Computed values

Task: estimate the DFT (r2SCAN) result for Ba3AgSi2O8 [C2/m].
Answer: mean Ag spin magnetic moment including the spin polarization it induces 1 μB

Task: estimate the r²SCAN+rVV10 result for Li2PbPaBr8 [P-1].
Answer: mean Li Bader volume 4.0 Å3, mean Pb Bader volume 25.4 Å3, mean Pa Bader volume 20.8 Å3 and mean Br Bader volume 40.9 Å3

Task: estimate the DFT (r2SCAN) result for MgBe2As2 [P-3m1] (remark: without LO-TO splitting).
Answer: maximum zone-center phonon frequency (no LO-TO splitting) 486 cm-1

Task: estimate the DFT (r2SCAN) result for Sc4NiB14 [P4/mnc].
Answer: number of electrons in occupied 3d states per Sc atom 1.7, centroid of the occupied Sc 3d PDOS (EF = 0) -3.22 eV, number of electrons in occupied 3d states per Ni atom 8.7, centroid of the occupied Ni 3d PDOS (EF = 0) -3.27 eV, number of electrons in occupied 2p states per B atom 2.6 and centroid of the occupied B 2p PDOS (EF = 0) -5.10 eV

Task: estimate the r²SCAN+rVV10 with HSE06 band edges result for N(S) in Mg2CdSeS2 [Cmc2_1] (in the growth that favours it most).
Answer: charge-state +3 formation energy (EF at the VB maximum) 2.74 eV, charge-state +2 formation energy (EF at the VB maximum) 2.53 eV, charge-state 0 formation energy (EF at the VB maximum) 2.91 eV and charge-state -1 formation energy (EF at the VB maximum) 3.79 eV

Task: estimate the r²SCAN+U result for fluorite PuO2.
Answer: number of electrons in occupied 6d states per Pu atom 1.3, occupied Pu 6d band centre relative to the VBM -3.54 eV, number of electrons in occupied 5f states per Pu atom 4.7, occupied Pu 5f band centre relative to the VBM -1.21 eV, number of electrons in occupied 2p states per O atom 4.7 and occupied O 2p band centre relative to the VBM -2.59 eV

Task: estimate the DFT (r2SCAN) result for TaN [P-62m].
Answer: critical strain at the ideal tensile strength 32 % and theoretical tensile strength along c 79.4 GPa

Task: estimate the DFT (PBEsol) result for ThCr2Si2 [I4/mmm].
Answer: resistivity ρ at 300 K 97 uOhm cm

Task: estimate the DFT (r2SCAN) result for Sc3Ni4Sn2Si2 [Immm].
Answer: elastic modulus c11 212 GPa, elastic modulus c12 91.1 GPa, elastic modulus c13 73.4 GPa, elastic modulus c22 254 GPa, elastic modulus c23 52.4 GPa and elastic modulus c33 230 GPa

Q: What does DFT (PBEsol) give for Ag2MgI4 [P-42m]?
A: The lowest zone-center optical phonon frequency (negative if imaginary) is 25.52 cm-1, the average high-frequency dielectric constant is 4.560, the directionally averaged long-wavelength refractive index is 2.135 and the signed birefringence (nε − nω) is -0.024.

Q: What does r²SCAN+U give for CaMo2O2(PO4)2 [C2/c]?
A: The a-axis electron effective mass is 0.69 m0, the effective electron mass in the b direction is 1.8 m0 and the effective electron mass along c* is 28 m0.

Task: estimate the DFT (r2SCAN) result for TaB [Cmcm].
Answer: density ρ 14.18 g/cm3, ΔE vs. competing phases -69 meV per atom, E_coh 7.96 eV/atom and DOS at EF 0.20 per eV per atom
When TaB (Cmcm) is measured, the density is 14 g/cm³ (ceramic, bulk density).

Q: What does r²SCAN+rVV10 give for Rb3CaCe3S8 [R-3m]?
A: The calculated band gap is 0.0 eV.

Q: What does DFT (r2SCAN) give for V4Mn3Co [Pmmm]?
A: The net magnetization is 0.2 Bohr magnetons per atom.

Task: estimate the DFT (r2SCAN) result for Zr [R-3m].
Answer: width of the hyperbolic region 0.00 eV and mean imaginary dielectric constant ε₂ due to interband transitions at wavelengths of 800 to 2500 nm 49

Q: What does DFT (r2SCAN) give for Ca2Ni4InSb3 [P-4m2]?
A: The reflectance trough wavelength is 440 nm and the R_min at the reflectivity dip is 30 %.

Task: estimate the r²SCAN+rVV10 result for Eu2GeSe4 [P2_1/m].
Answer: formation enthalpy -1.5 eV/atom

Task: estimate the DFT (r2SCAN) result for NiHg2S [R3m].
Answer: density ρ 9.78 g/cm3, ΔE vs. competing phases 134 meV per atom, E_coh 2.24 eV/atom and DOS at EF 0.31 per eV per atom

Q: What does PBEsol+SOC give for UNiGa5 [P4/mmm] (remark: not the ground state; doubtful)?
A: The net magnetization is 0.1 Bohr magnetons per atom.

Q: What does hybrid DFT (HSE06) give for Sr2YbTaO6 [P2_1/c]?
A: The calculated band gap is 5.2 eV.

Q: What does DFT (r2SCAN) give for La3Ga2Al9 [Immm]?
A: The optical reflectivity R at 450 nm is 64 %, the optical reflectivity R at 550 nm is 63 %, the optical reflectivity R at 633 nm is 64 % and the optical reflectivity R at 650 nm is 64 %.

Q: What does DFT (PBEsol) give for Sc3ZnO [Pm-3m]?
A: The incompressibility is 110 GPa.

Task: estimate the DFT (r2SCAN) result for Mn3ScO6 [P-1].
Answer: shear modulus G 73 GPa and E 192 GPa

Task: estimate the DFT (r2SCAN) result for Y5Ru4Sn [P4/mmm].
Answer: mean Y Bader volume 15.0 Å3, mean Ru Bader volume 25.5 Å3 and mean Sn Bader volume 32.6 Å3

Q: What does DFT (r2SCAN) give for TiGaAl [I41/amd]?
A: The formation enthalpy is -0.5 eV/atom.

Q: What does DFT (r2SCAN) give for BiRe2O6 [C2/c]?
A: The incompressibility is 163 GPa.

Q: What does DFT (PBEsol) give for KHBr2 [R-3m]?
A: The elastic stiffness coefficient c13 is 9.20 GPa, the elastic stiffness coefficient c33 is 20.23 GPa, the elastic stiffness coefficient c44 is 1.16 GPa, the Hill-averaged Poisson ratio is 0.427 and the longitudinal wave velocity of the polycrystalline aggregate is 2.292 km/s.

Q: What does r²SCAN+U give for Y3MnO6 [Cmc2_1] (at 600 K)?
A: The third-order anharmonic force in classically sampled thermal configurations as a percent of the harmonic force is 21, the four-phonon scattering as a percentage of all scattering of heat-carrying phonons is 18 and the coherence contribution to lattice thermal conductivity in percent is 38.

Task: estimate the DFT (r2SCAN) result for CaPtInGa [Cmc2_1].
Answer: formation enthalpy -0.8 eV/atom

Task: estimate the r²SCAN+rVV10 result for K3PrTm2Te6 [C2/m].
Answer: number of electrons in occupied 3p states per K atom 6.0, occupied K 3p band centre relative to the VBM -13.80 eV, number of electrons in occupied 5d states per Pr atom 1.9, number of electrons in occupied 5d states per Tm atom 1.8, number of electrons in occupied 5s states per Te atom 1.7 and occupied Te 5s band centre relative to the VBM -10.14 eV

Task: estimate the r²SCAN+rVV10 result for K3Na3ScCl8 [R-3m].
Answer: Sc–Cl nearest-neighbor distance 2.64 angstrom, Na–Cl nearest-neighbor distance 2.81 angstrom and K–Cl nearest-neighbor distance 3.05 angstrom

Q: What does hybrid DFT (HSE06) give for Hf2Mo [I4/mmm]?
A: The lowest zone-center optical phonon frequency (negative if imaginary) is 76.74 cm-1.